First-principles data

formula & symmetry & system & theory & third-order anharmonic force in classically sampled thermal configurations as a percent of the harmonic force & four-phonon percentage of the total scattering rate of heat-carrying phonons & percentage of κ$_{lat}$ carried by phonon coherences \\
\hline
CuDyBaTe$_{3}$ & Cmcm & at 300 K & r2SCAN+rVV10 & 21 & 12 & 8 \\